First-principles data

Ga in place of Si at the interface of CoSi2(111) on Si(111), type A, 1.95×10¹⁴ per cm² by r²SCAN (remark: an idealized interface; this method failed its lab check) => change in the conduction-band Schottky barrier with dopant segregation (doped − undoped) 0.14 eV
Hf-Ba-O glass (cation ratio Hf:Ba = 92:8) by r2SCAN with HSE06's shift (remark: a learned potential made the glass) => calculated Tauc gap 5.52 eV, n (λ = 633 nm) 2.056
BaCaCrF7 in P2/c by r2SCAN+U => calculated direct gap E_g^dir 4.18 eV
EuP5O14 in P21/c by r2SCAN shifted to the HSE06 gap => refractive index at 589 nm at 24° to the c axis 1.59, index of refraction for b-polarized light (589 nm) 1.60, refractive index n at 23° from [100] (λ = 589 nm) 1.61